compound & symmetry & system & method & remark & energy of substitution [eV] \\
\hline
Sr₂SeBr₂ & - & S on the Br site (S_Br) in a sheet, substituted fraction x = 1/14 & r2SCAN & - & 2.76 \\
InSc₅N₆ & P2/m, monoclinic & Al on the Sc site (Al_Sc) (site 3 of 3), substituted fraction x = 1/10 & LDA & doubtful: it includes the strain energy of another functional's geometry & 2.22 \\
Ga₄N₃As & Cm, monoclinic & Mg on the Ga site (Mg_Ga) (next to 3 N), substituted fraction x = 1/16 & HSE06 & doubtful: it includes the strain energy of another functional's geometry & -0.44 \\
In5GaPSb5 & Cm & Ge substituting for In (site 1 of 5), 1 in 15 & r2SCAN & doubtful & 1.06 \\
L21 AlCu₂Ti & - & Pt on the Cu site (Pt_Cu), substituted fraction x = 1/16 & revTPSS & doubtful: it includes the strain energy of another functional's geometry & -1.57 \\
Tl₃ClBr₂ & C2/m, monoclinic & S on the Cl site (S_Cl), substituted fraction x = 1/5 & PBEsol & doubtful & 2.10 \\
Mo₃Ta₅ & Pmm2, orthorhombic & W on the Mo site (W_Mo) (next to 2 Mo and 6 Ta), substituted fraction x = 1/12 & PET-OMAD-S (machine-learned potential) & - & 0.16 \\
CuAg₃ & P6̄m2, hexagonal & Pt on the Cu site (Pt_Cu), substituted fraction x = 1/9 & SCAN+rVV10 & doubtful: it includes the strain energy of another functional's geometry & -0.71 \\
Ti₃SiN₂ & P6₃/mmc, hexagonal & Sn on the Si site (Sn_Si), substituted fraction x = 1/8 & MS-PBEl & doubtful: it includes the strain energy of another functional's geometry & 0.76 \\
NiPt₂PdGe₂ & P3m1, trigonal & Au on the Pt site (Au_Pt) (next to 4 Ge, 3 Pd and 3 Pt), substituted fraction x = 1/12 & MACE-MPA-0 (machine-learned potential) & - & 1.03 \\
Mg₃BN₃ & P4/mmm, tetragonal & In on the B site (In_B), substituted fraction x = 1/8 & HSE06 & doubtful: it includes the strain energy of another functional's geometry & 5.46 \\
SnZrS₂Te₂ & P3m1, trigonal & W on the Sn site (W_Sn) (next to 6 Te), substituted fraction x = 1/8 & rVV10 & - & 0.72 \\
AsSe₂ & C2/m, monoclinic & Bi on the Se site (Bi_Se) (next to 1 Se), substituted fraction x = 1/24 & r²SCAN+D3(BJ)-ATM & doubtful: it includes the strain energy of another functional's geometry & 0.51 \\
Rh₃W & P6₃/mmc, hexagonal & As on the Rh site (As_Rh), substituted fraction x = 1/18 & PET-OMat-S (machine-learned potential) & - & 1.29 \\
Pd₂Si & P31m, trigonal & Sb on the Si site (Sb_Si) (site 2 of 2), substituted fraction x = 1/9 & PET-MAD-S 1.6 (machine-learned potential) & - & 0.85 \\
delta-WN & - & La on the W site (La_W), substituted fraction x = 1/18 & r²SCAN+SOC & doubtful: it includes the strain energy of another functional's geometry & -1.33 \\